Simulation summary

HfZr4N5 (I4/m, tetragonal)
functional: r2SCAN
magnetic moment per formula unit: 0.00 μB

CaLaCu2O5 (P4/mmm)
functional: r2SCAN
magnetic moment per formula unit: 0.00 μB

Hg2TeS (I-42d, tetragonal)
functional: r2SCAN+rVV10
magnetic moment per formula unit: 0.00 μB

AuVC2O6 (R-3, rhombohedral)
functional: PBE
remark: another spin order may be lower
magnetic moment per formula unit: 2.0 μB

Cu2MnO5 (C2/m, monoclinic)
functional: r2SCAN+U
magnetic moment per formula unit: 0.00 μB

CrMn3Te8 (R-3m, rhombohedral)
functional: rev-vdW-DF2+SOC
magnetic moment per formula unit: 11.07 μB

UPtSn (P-62m, hexagonal)
functional: r2SCAN
magnetic moment per formula unit: 0.00 μB

TiCo4Ir (F-43m)
functional: WC
magnetic moment per formula unit: 6.00 μB

LaBi14TcO8Se16 (P4mm, tetragonal)
functional: r2SCAN+rVV10
remark: the magnetic order is undecided
magnetic moment per formula unit: 4.0 μB

Ag24TaP7Se32 (Cm)
functional: r2SCANh
magnetic moment per formula unit: 0.00 μB

Sr5Al9 (R-3m, rhombohedral)
functional: r2SCAN
magnetic moment per formula unit: 0.00 μB

Cu2MoO3 (P-1, triclinic)
functional: r2SCAN
magnetic moment per formula unit: 0.00 μB

Ti2V2Ru3Co5 (P63/mmc, hexagonal)
functional: PBE
remark: another spin order may be lower
magnetic moment per formula unit: 5.47 μB

BaIBr2 (P-1)
functional: r2SCAN+rVV10
magnetic moment per formula unit: 0.00 μB

Li8Y (I4/mmm, tetragonal)
functional: r2SCAN
remark: the magnetic order is undecided
magnetic moment per formula unit: 0.00 μB

Hf2ZrTa4N8 (P2/m, monoclinic)
functional: PBEsol
magnetic moment per formula unit: 0.00 μB

CrRuO5 (Imm2)
functional: r2SCAN+rVV10
magnetic moment per formula unit: 0.00 μB

U2OsC2 (I4/mmm)
functional: r2SCAN
magnetic moment per formula unit: 0.00 μB

Ga2TaO5 (I4/m, tetragonal)
functional: r2SCAN
magnetic moment per formula unit: 0.00 μB

spinel Y2MgSe4
functional: r2SCAN+rVV10
magnetic moment per formula unit: 0.00 μB

CsPbF3 (Cm)
functional: PBEsol
magnetic moment per formula unit: 0.00 μB

ScWOs2B2 (P-62m)
functional: r2SCAN
magnetic moment per formula unit: 0.00 μB

SiTeSe (R-3m, rhombohedral)
functional: r2SCAN+rVV10
magnetic moment per formula unit: 0.00 μB

RbScO2 (R-3m, rhombohedral)
functional: r2SCAN+rVV10
magnetic moment per formula unit: 0.00 μB